Calculated properties

[r2SCAN+rVV10] C8H10O3 [P2_1, #4]: E_form = -0.30 eV per atom